DFT results

crystal & symmetry & method & cell volume V [Å³] & number of formula units Z & volume per atom [Å³] \\
\hline
Ti₅C₂N₃ & I4/mmm & GFN1-xTB (tight binding) & 189.2 & 2 & 9.462 \\